SrTl2Sb2 in R-3m by r2SCAN → unit cell volume (hexagonal axes) 540.2 Å³, number of formula units Z 3
PtHf2Se4S2 in P-3m1 by r²SCAN+D4 → unit cell volume 212.4 Å³, number of formula units Z 1, volume per atom 23.60 Å³
Na2Mg(SO3)2·2H2O in P-1 by r²SCAN+rVV10 → unit cell volume 188.4 Å³, number of formula units Z 1
KC8Br in Cmmm by r²SCAN+rVV10 → unit cell volume 286.0 Å³, number of formula units Z 2